Computed values

LDA gives CdTa2O6 [C2/m] a cell volume (18 atoms) of 231.2 Å³.